{"compound": "orthorhombic GePtZr", "space_group": "#62", "system": "start: HSE06", "method": "G0W0 from HSE06 with spin-orbit coupling", "G0W0 class margin [eV]": 1.10, "signed inversion gap at the G0W0 level (negative when bands are inverted) [eV]": -2.17, "lasting inversion energy from one-shot GW [eV]": -1.10}